Computed values

DFT-r2SCAN predicts that Rb₄NpF₁₀ (rubidium neptunium fluoride) (I4/m) has an energy of formation of -3.11 eV per atom. DFT-HSE06 predicts that FeNi₇ intermetallic (Fm3̄m) (remark: doubtful: the cell isn't fully relaxed) has an energy of formation of -0.16 eV per atom. r2SCAN+rVV10 predicts that BaRuInP (barium ruthenium indium phosphide) (P4/nmm) has an energy of formation of -0.81 eV per atom. rev-vdW-DF2 gives KInSe2 (C2/c) an energy of formation of -0.90 eV per atom. DFT-r2SCAN gives Cd₂Mg₄Se₃S₃ (P1) an energy of formation of -1.30 eV per atom. mBEEF gives Pt₂Cu₃Al₅ intermetallic (P4/mmm) (remark: doubtful: it includes the strain energy of another functional's geometry) an energy of formation of -0.64 eV per atom. DFT-r2SCAN gives EuReO4 (Cmcm) an energy of formation of -2.43 eV per atom. DFT-PBEsol predicts that MgCd₃S₂Te₂ (Amm2) has an energy of formation of -0.62 eV per atom. vdW-DF-cx gives InGeTe (R3̄m) an energy of formation of -0.14 eV per atom. r2SCAN+rVV10 gives ordered Hg₀.₅Cd₀.₅Te (Pnma) an energy of formation of -0.21 eV per atom. As measured, YCl3 (C2/m) has a formation enthalpy of -2.54 eV/atom (298 K). PET-OMATPES (a learned potential that was trained on r2SCAN), at its own relaxed structure and not DFT's gives YCl₃ (yttrium chloride) (C2/m) an energy of formation of -2.62 eV per atom. DFT-r2SCAN predicts that SrY₂F₈ (strontium yttrium fluoride) (C2/m) has an energy of formation of -4.40 eV per atom. DFT-r2SCAN predicts that NpRu6Al5 (C2/m) has an energy of formation of -0.67 eV per atom. DFT-r2SCAN gives Cu₃Au₆Zn₂ intermetallic (P1̄) an energy of formation of -0.10 eV per atom. r2SCAN+U+rVV10 gives ordered TiI₀.₅Cl₁.₅ (Pmn2₁) an energy of formation of -1.64 eV per atom. SevenNet-l3i5 (machine-learned potential) predicts that SrAuGa₂Sn intermetallic (Imm2) has an energy of formation of -0.52 eV per atom. r2SCAN+rVV10 predicts that (NH₄)₄(H₆TeO₆)₂(P₄O₁₂)·2H₂O (P1̄) has an energy of formation of -1.21 eV per atom. PET-OMAD-S (machine-learned potential) gives AlSiCN (P3m1) an energy of formation of -0.85 eV per atom. r2SCAN+rVV10 predicts that Sr3LaScN4 (P21/c) has an energy of formation of -1.24 eV per atom. r2SCAN+rVV10 predicts that MgAl₂Se₄ (magnesium aluminum selenide) (I4̄2m) has an energy of formation of -1.13 eV per atom. DFT-r2SCAN predicts that Sn₆Ge₇Pb₃ (Pm) has an energy of formation of 0.16 eV per atom. r2SCAN+rVV10 gives Hg(SeH)Br (Cm) an energy of formation of -0.24 eV per atom. SevenNet-0 (machine-learned potential) gives Pb₄Sn₃Se₇ (lead tin selenide) (R3m) an energy of formation of -0.52 eV per atom. MS0 gives BiTaO₄ (bismuth tantalum oxide) (I4₁/amd) an energy of formation of -2.16 eV per atom.